{"formula": "InTeI", "sg": "P21/c", "xc": "derived from a calculation of effective masses (r2SCAN on HSE06+D3's structure, without spin-orbit coupling)", "average in-plane electron effective mass (r2SCAN) [m₀]": 0.70}